Calculated properties

Mn3O2F6 (Pc) was studied in r2SCAN+U, where its density ρ equals 4.13 g/cc. Within PBEsol, FePt6Ni (P4/mmm, no. 123) is found to have a density ρ of 18.88 g/cc, a mean NN distance of 2.711 angstrom, a lattice parameter a of 5.431 angstrom, a length of lattice vector c of 7.662 angstrom and a mean Ni-site bond distance (CN = 12) of 2.713 angstrom. Ta2HfSiC4 (P3m1) was studied in r2SCAN, where its density ρ equals 9.423 g/cc, its mean NN distance equals 2.018 angstrom, its lattice parameter a equals 3.339 angstrom, its length of lattice vector c equals 11.25 angstrom and its mean Hf-site bond distance (CN = 4) equals 2.135 angstrom. DyBiBr6 (R3, no. 146) was studied in r2SCAN+rVV10, where its density ρ equals 5.11 g/cc and its signed distance to the hull of all other phases (positive above) equals 0 meV/atom. Within r2SCAN, NaIn4 (I4/mmm, no. 139) is found to have a density ρ of 5.62 g/cc, an E_coh per atom of 2.29 eV atom⁻¹ and a total DOS at the Fermi energy of 0.21 per eV per atom. Within r2SCAN, YbNi2As2 (I4/mmm, no. 139) (-1% biaxial strain parallel to (100)) is found to have a density ρ of 9.327 g/cc, a mean NN distance of 2.476 angstrom, a shortest Ni nearest-neighbour distance of 2.320 angstrom, a first-shell Ni bond distance (max.) of 2.330 angstrom and a strain perpendicular to the (100) plane of 0.681 %. CsTa7Mo2N10 (P-6m2, no. 187) was studied in r2SCAN+rVV10, where its density ρ equals 12.72 g/cc, its signed distance to the hull of all other phases (positive above) equals 133 meV/atom, its E_coh per atom equals 7.04 eV atom⁻¹ and its total DOS at the Fermi energy equals 0.06 per eV per atom. Rh2FeSe6 (C2/m) was studied in PBEsol, where its density ρ equals 7.586 g/cc, its mean NN distance equals 2.400 angstrom, its lattice parameter a equals 18.23 angstrom, its b-axis lattice constant equals 3.654 angstrom, its length of lattice vector c equals 4.834 angstrom and its angle β between the conventional lattice vectors a and c equals 91.20 deg. In3Sn5 (Pmmm) was studied in r2SCAN, where its density ρ equals 7.22 g/cc. Within r2SCAN, Mg4S2SeTe (Pm, no. 6) is found to have a density ρ of 2.933 g/cc, a mean NN distance of 2.509 angstrom, a lattice parameter a of 6.772 angstrom, a b-axis lattice constant of 4.216 angstrom, a length of lattice vector c of 7.295 angstrom and an angle β between the conventional lattice vectors a and c of 90.14 deg. Fe6Ni7Al14 (R-3, no. 148) was studied in r2SCAN, where its density ρ equals 5.70 g/cc, its signed distance to the hull of all other phases (positive above) equals 36 meV/atom, its E_coh per atom equals 4.57 eV atom⁻¹ and its total DOS at the Fermi energy equals 0.34 per eV per atom. glassy GaAsSe (atomic ratio Ga:As:Se = 5:24:71) was studied in r2SCAN+rVV10 (remark: a learned potential made the glass), where its density ρ equals 4.471 g/cc, its Young modulus equals 16.676 GPa, its mean coordination number equals 2.370, its mean bond length ⟨d⟩ equals 2.410 angstrom and its formation energy per atom equals -0.066 eV atom⁻¹. Within r2SCAN+rVV10, glassy In18.9Ga11.5Zn8.2Zr2.5O58.8 (remark: a learned potential made the glass) is found to have a density ρ of 6.09 g/cc. Within r2SCAN, amorphous cobalt-boron-phosphorus (77 at.% Co, 5 at.% B and 18 at.% P) (remark: a learned potential made the glass) is found to have a density ρ of 8.07 g/cc. Within r2SCAN, Y6ZrN6F2 (R-3m, no. 166) is found to have a density ρ of 5.88 g/cc, a signed distance to the hull of all other phases (positive above) of 25 meV/atom, an E_coh per atom of 6.41 eV atom⁻¹ and a total DOS at the Fermi energy of 0.18 per eV per atom. Within r2SCAN, BaPd4Ga6 (P-6m2) is found to have a density ρ of 8.28 g/cc, a signed distance to the hull of all other phases (positive above) of 56 meV/atom, an E_coh per atom of 3.81 eV atom⁻¹ and a total DOS at the Fermi energy of 0.31 per eV per atom. Within r2SCAN, LiO2 (Fdd2, no. 43) (ISPIN = 1) is found to have a density ρ of 2.52 g/cc and an E_coh per atom of 3.36 eV atom⁻¹. Within r2SCAN+rVV10, SrFeC (P4/nmm, no. 129) is found to have a density ρ of 4.75 g/cc, a signed distance to the hull of all other phases (positive above) of 167 meV/atom, an E_coh per atom of 4.80 eV atom⁻¹ and a total DOS at the Fermi energy of 0.25 per eV per atom. Cs2ZnTiS4 (Fddd, no. 70) was studied in r2SCAN, where its density ρ equals 3.36 g/cc, its signed distance to the hull of all other phases (positive above) equals -15 meV/atom and its E_coh per atom equals 3.89 eV atom⁻¹. Within r2SCAN, Zr6Nb3C2N7 (P-6m2) is found to have a density ρ of 7.42 g/cc, a signed distance to the hull of all other phases (positive above) of 49 meV/atom, an E_coh per atom of 7.22 eV atom⁻¹ and a total DOS at the Fermi energy of 0.11 per eV per atom. Within r2SCAN+rVV10, CaGa2Te2S2 (R-3m, no. 166) is found to have a density ρ of 4.23 g/cc and an E_coh per atom of 3.87 eV atom⁻¹. Within r2SCAN+rVV10, glassy Hf13.4Nb5.7Ta3.2Te9.6O68.2 (remark: a learned potential made the glass) is found to have a density ρ of 6.918 g/cc, a Young modulus of 79.826 GPa, an average coordination number of the cations of 5.545, a mean bond length ⟨d⟩ of 2.036 angstrom and a formation energy per atom of -2.722 eV atom⁻¹. Within r2SCAN, LaNiAs2 (P4/nmm, no. 129) is found to have a density ρ of 7.050 g/cc, a mean NN distance of 2.680 angstrom, a lattice parameter a of 4.014 angstrom, a length of lattice vector c of 10.16 angstrom and an average distance from the As site to its first coordination shell of 2.790 angstrom. Within r2SCAN, YSc2N3 (P-3m1, no. 164) is found to have a density ρ of 4.91 g/cc, a signed distance to the hull of all other phases (positive above) of 54 meV/atom and an E_coh per atom of 6.48 eV atom⁻¹.